Simulation summary

Ag8SnSe6 (Pmn21), 119Sn Mössbauer spectrum / DFT (r2SCAN) / isomer shift at Sn nuclei (CaSnO3 or SnO2 standard): 1.62 mm/s / Sn Mössbauer ΔEQ: -0.25 mm/s / electric field gradient Vzz at Sn: 2.96 ×10²¹ V/m² / Sn-site field-gradient asymmetry parameter: 0.03